Calculated properties

formula  space group  case  functional  result
CuGaTe2 (copper gallium ditelluride)  C222  -  r2SCAN+rVV10  cell volume per atom 26.9 Å³/atom
Li8MgGe  P4/m  -  PBE  net magnetization 0.00 μ_B/atom
Zr7Te5  C2/m  -  r2SCAN+rVV10  ρ 6.55 g/cm3; cohesive energy 5.41 eV per atom; electronic DOS g(E_F) 0.517 per eV per atom
Zr3Ru3SbAs2  P-62m  -  r2SCAN  ρ 9.07 g/cm3; energy relative to competing phases 42 meV atom⁻¹; cohesive energy 5.77 eV per atom; electronic DOS g(E_F) 0.39 per eV per atom
Sn3PbI8  P-3m1  -  PBE+D3(BJ)  static dielectric constant κ 20.8
LuTl  Pm-3m  -  r2SCAN  ρ 12.33 g/cm3; cohesive energy 3.51 eV per atom; electronic DOS g(E_F) 0.72 per eV per atom
YSc3Ge  I4/mmm  -  r2SCAN  cell volume per atom 23.9 Å³/atom
PbGe4Se5  P3m1  -  vdW-DF3-opt2  ρ 6.09 g/cm3; energy relative to competing phases 38 meV atom⁻¹
FeAuF6  I4/m  -  r2SCAN+U  ρ 4.65 g/cm3
PtHg4  Im-3m  Mg_Hg, 12.5% Mg-doped  r2SCAN  unit cell dimension a 6.272 Å; average distance from the impurity site to the 2 nearest atoms 2.608 Å; ΔV_atom/V_atom -1.603 %
CoGeF8  P21/c  -  r2SCAN+U  ρ 3.81 g/cm3; energy relative to competing phases 9 meV atom⁻¹
tetragonal PbTiO3  P4mm  -2.4% biaxial strain in the (001) plane  PBEsol  lowest optical phonon frequency at Γ (imaginary shown as negative) 100.7 cm^-1